DFT results

InAsO₂ in R-3m, no. 166 | SevenNet-l3i5 (machine-learned potential) | elastic modulus C44 28.29 GPa | Poisson's ratio (Voigt–Reuss–Hill average) 0.411 | isotropic aggregate V_P 5.868 km s⁻¹ | transverse acoustic velocity v_T in polycrystalline form 2.281 km s⁻¹ | Θ_D (elastic) 308.7 K
ordered Zr₃Ga₀.₅Al₀.₅ in P-6m2, no. 187 | MACE-MPA-0 (machine-learned potential) | elastic modulus C44 50.00 GPa | Poisson's ratio (Voigt–Reuss–Hill average) 0.362 | isotropic aggregate V_P 4.859 km s⁻¹ | transverse acoustic velocity v_T in polycrystalline form 2.260 km s⁻¹ | Θ_D (elastic) 275.6 K